Q: What does TASK give for Sc2AlP3 (scandium aluminum phosphide) in C222?
A: The m_h* (harmonic average over directions) is 1.918 m_0.

Q: What does HSE06 give for Cd2Be3S3Se2 in Imm2 (remark: doubtful)?
A: The m_h* (harmonic average over directions) is 0.466 m_0.

Task: estimate the PBEsol result for CsKH2Cl4 in I422.
Answer: m_h* (harmonic average over directions) 1.295 m_0, C11 17.29 GPa, C12 17.89 GPa, C13 8.55 GPa and C33 19.35 GPa

Q: What does rVV10 give for C3H5As3O8 in Cmc2_1?
A: The m_h* (harmonic average over directions) is 1.962 m_0.

Q: What does PBEsol give for Cd3MgZn2Se5Te in Cm (+1.5% shear strain between [100] and [010])?
A: The m_h* (harmonic average over directions) is 0.216 m_0, the E_strain is 0.255 meV atom⁻¹ and the shear component of the stress tensor is 0.203 GPa.

Q: What does N12 give for Ba2Al3GaTe8 (barium aluminum gallium telluride) in P-42m?
A: The m_h* (harmonic average over directions) is 0.325 m_0, the maximum phonon frequency at Γ (simulation cell) is 349.5 cm-1 and the mixing enthalpy with respect to P4/nbm BaAl2Te4 and P4/nbm BaGa2Te4 is 1.884 meV atom⁻¹.

Q: What does HLE16 give for C5H4Br2OS2 in C2/c (at 4 GPa)?
A: The m_h* (harmonic average over directions) is 1.039 m_0.

Task: estimate the r2SCAN+D3(BJ) result for SiClF3 in Cmc21 (at 3 GPa) (remark: doubtful).
Answer: m_h* (harmonic average over directions) 2.962 m_0

Q: What does r2SCAN give for Ra2Sr2SiGe in P-4m2 (remark: doubtful: the gap is so narrow that the bands may be inverted)?
A: The m_h* (harmonic average over directions) is 0.540 m_0.

Q: What does AK13 give for K2ScH5 (potassium scandium hydride) in P4/mmm (remark: doubtful)?
A: The m_h* (harmonic average over directions) is 5.174 m_0.

Task: estimate the PBEsol result for BiCuHfS4 (bismuth copper hafnium sulfide) in Imma (remark: doubtful: the gap is so narrow that the bands may be inverted).
Answer: m_h* (harmonic average over directions) 0.607 m_0

Q: What does MS0 give for ScBiAs2Se4Te2 in Cm?
A: The m_h* (harmonic average over directions) is 0.574 m_0.

Task: estimate the PBEsol result for B5N3PAs in Imm2 (remark: doubtful: the gap is so narrow that the bands may be inverted).
Answer: m_h* (harmonic average over directions) 0.227 m_0

Q: What does N12 give for GaRhF6 (gallium rhodium fluoride) in R-3 (remark: doubtful)?
A: The m_h* (harmonic average over directions) is 6.473 m_0.

Task: estimate the PBEsol result for intermetallic CsSrBi in P4/nmm (at 1 GPa) (remark: doubtful).
Answer: m_h* (harmonic average over directions) 0.774 m_0

Q: What does r2SCAN+rVV10 give for C18H12N4 in P-1 (at 0.5 GPa) (remark: doubtful)?
A: The m_h* (harmonic average over directions) is 0.659 m_0.

Q: What does r2SCAN+D3(BJ) give for C4H5N3O2 in P1?
A: The m_h* (harmonic average over directions) is 1.592 m_0.

Q: What does OFR2 give for magnesium germanium nitride in P6_3/mmc?
A: The m_h* (harmonic average over directions) is 1.085 m_0.

Task: estimate the LDA result for GaAl2PAs2 in I-4m2.
Answer: m_h* (harmonic average over directions) 0.223 m_0

Task: estimate the rev-vdW-DF2 result for Ga3AlTeSe3 in P3m1.
Answer: m_h* (harmonic average over directions) 0.172 m_0

Task: estimate the r2SCAN result for HgSc4As4Se in R3m (remark: doubtful).
Answer: m_h* (harmonic average over directions) 0.652 m_0

Q: What does PBEsol give for Al2SiO5 in Pnnm (at 16 GPa)?
A: The m_h* (harmonic average over directions) is 3.229 m_0 and the median of the optical transition energies is 13.28 eV.

Task: estimate the r2SCAN+D3(BJ) result for BaPbTeO6 in P312 (remark: doubtful).
Answer: m_h* (harmonic average over directions) 5.678 m_0

Task: estimate the rVV10 result for PdSe2Br6 in P-1.
Answer: m_h* (harmonic average over directions) 1.086 m_0, shear modulus (VRH average) 5.10 GPa, E_VRH 13.85 GPa and Hill-averaged Poisson ratio 0.357

Task: estimate the LAK result for Lu2TaNbN4O2 in Pm (remark: doubtful).
Answer: m_h* (harmonic average over directions) 1.392 m_0

Task: estimate the PBEsol result for dibarium germanate in Ama2 (remark: doubtful).
Answer: m_h* (harmonic average over directions) 1.611 m_0

Q: What does MVS give for Cu2Ga4As2Se3S in C2?
A: The m_h* (harmonic average over directions) is 0.386 m_0.

Task: estimate the LDA result for RbMgCuTe2 (rubidium magnesium copper telluride) in I-4m2 (remark: doubtful).
Answer: m_h* (harmonic average over directions) 0.463 m_0

Q: What does rev-vdW-DF2 give for NbOBrI2 in C2/m (-1% biaxial strain in the (010) plane)?
A: The m_h* (harmonic average over directions) is 1.195 m_0, the E_strain is 0.867 meV atom⁻¹ and the avg. in-plane stress (+ = tension) is -0.403 GPa.

Q: What does AK13 give for CaFI in P4/nmm (remark: doubtful)?
A: The m_h* (harmonic average over directions) is 1.105 m_0.

Task: estimate the LDA result for Ba3MgO4 (barium magnesium oxide) in R-3c (remark: doubtful).
Answer: m_h* (harmonic average over directions) 1.079 m_0

Q: What does PBEsol give for KTlAu2I4 (potassium thallium gold iodide) in I222 (-3.6% biaxial strain in the (010) plane) (remark: doubtful: two programs disagree under PBEsol)?
A: The m_h* (harmonic average over directions) is 1.556 m_0.